compound & symmetry & case & functional & remark & result \\
\hline
C8H9NSe & P-1 & - & r2SCAN+D3(BJ) & doubtful & hole mass (harmonic mean over directions) 3.199 m_e \\
a-Al2O3 with an Y3Zr metal gate & - & - & r²SCAN & a learned potential made the glass & work function of the parted electrode 2.898 eV \\
LaPtZn2Ga & Imm2 & - & r²SCAN & - & states at the Fermi level per eV per atom of its element (La 5d) 1.12; states at the Fermi level per eV per atom of its element (La 4f) 0.12; states at the Fermi level per eV per atom of its element (Pt 5d) 0.32; states at the Fermi level per eV per atom of its element (Zn 3d) 0.016; states at the Fermi level per eV per atom of its element (Ga 4s) 0.045; states at the Fermi level per eV per atom of its element (Ga 4p) 0.75 \\
Mg14ZnBi & P-6m2 & - & r²SCAN & - & nearest neighbours (Mg–Mg) 3.07 Å; nearest neighbours (Mg–Zn) 3.07 Å; nearest neighbours (Mg–Bi) 3.17 Å \\
antifluorite Mg2Si(110)/zinc-blende ZnTe(110) & - & - & r2SCAN+rVV10 with HSE06 band edges & - & valence offset (film less substrate) 0.86 eV; conduction offset (film less substrate) -0.63 eV \\
CoNpI6 & C2/m & - & r2SCAN+U+rVV10 & - & density 5.57 g/cm³; formation energy with spin-orbit coupling -0.778 eV/atom \\
iseite (Mn2Mo3O8) & - & - & r2SCAN+U & - & highest mode slope 3.2 cm-1/GPa; highest mode Gruneisen parameter 0.66; least Gruneisen parameter of modes from 50 cm-1 0.2; bulk modulus 170 GPa \\
amorphous Si0.48Te0.23Se0.29 & - & - & r2SCAN+rVV10 & a learned potential made the glass; this method failed its lab check; its conductivities tend to be low & Allen-Feldman thermal conductivity (100 K) 0.130 W/(m K); Allen-Feldman thermal conductivity (150 K) 0.145 W/(m K); Allen-Feldman thermal conductivity (200 K) 0.153 W/(m K); Allen-Feldman thermal conductivity (250 K) 0.158 W/(m K); Allen-Feldman thermal conductivity (400 K) 0.164 W/(m K); Allen-Feldman thermal conductivity (500 K) 0.166 W/(m K) \\
Cu2HgSiTe2S2 & C2 & at 300 K & r²SCAN & - & lattice thermal conductivity within one 100 nm grain (a) 0.69 W/(m K); lattice thermal conductivity within one 100 nm grain (b) 0.86 W/(m K); lattice thermal conductivity within one 100 nm grain (c) 0.84 W/(m K) \\
KTlInTaSe4 & I222 & - & r²SCAN & - & formation energy -0.88 eV/atom \\
MgCdSSe & R3m & -0.75% biaxial strain in the (0001) plane & GGA-PBEsol & - & lowest optical phonon at the zone centre (negative if imaginary) 53.42 cm⁻¹; mean lattice thermal conductivity at 300 K 8.096 W/(m K); lattice thermal conductivity across the c axis at 300 K 8.791 W/(m K); lattice thermal conductivity along the c axis at 300 K 6.706 W/(m K); mean lattice thermal conductivity at 300 K with a single isotope of each element 8.316 W/(m K) \\
Ba2CuTeO6 & I4/mmm & Se at the Te position, 1 in 4 & r²SCAN & - & substitution energy 2.67 eV \\
Ba2HfSnO6 & Fm-3m & - & HSE & - & calculated least direct gap 5.83 eV; calculated band gap with spin-orbit coupling 5.83 eV; calculated least direct gap with spin-orbit coupling 5.83 eV \\
Sr4Mn3O10 & Cmce & - & r2SCAN+U & - & highest mode slope 9.6 cm-1/GPa; highest mode Gruneisen parameter 1.31; least Gruneisen parameter of modes from 50 cm-1 0.4; bulk modulus 115 GPa \\
Ga7BN8 & Cm & vacant B site & r2SCAN with HSE06 band edges & - & unpaired electrons (charge -2) 1; unpaired electrons (charge -3) 0.00 \\
La4Sn2P & C2/m & - & r²SCAN & - & magnetic moment 0.21 μB/atom \\
TaRu4Al3 & P4/mmm & - & PET-OMAD-S (machine-learned potential) & - & bulk modulus 217 GPa \\
Pd2P2O7 & C2/c & at 300 K & r²SCAN & - & lattice thermal conductivity within one 100 nm grain (a) 5.5 W/(m K); lattice thermal conductivity within one 100 nm grain (b) 3.3 W/(m K); lattice thermal conductivity within one 100 nm grain (c) 3.8 W/(m K) \\
Ti3Sn2W2O16 & Aea2 & - & r2SCAN+rVV10 & - & volume 11.2 Å³/atom \\
InGaAlSb3 & Cm & +3% uniaxial strain along [001], other dimensions held & SevenNet-0 (machine-learned potential) & without LO-TO splitting & highest zone-center phonon 273 cm-1 \\
K2Zn3AcF12 & R-3m & - & r²SCAN & - & volume 14.9 Å³/atom \\
Sc2CoPt & P4/mmm & - & r²SCAN & - & shear modulus 60.8 GPa; Young's modulus 157 GPa; Poisson ratio 0.29; density 8.56 g/cm³; hydrostatic bulk modulus 126 GPa; universal anisotropy index 0.04 \\
FeMnPt3Ni & P4mm & at 2 GPa & PBEsol+DMFT & not the ground state & largest lasting moment of a d shell in the paramagnet 3.665 μB; largest instantaneous moment of a d shell 3.815 μB \\
RuSbTe & P21 & (001) surface, top layer Te, then Sb, from the bulk band edges & r²SCAN & - & surface ionization energy 4.77 eV \\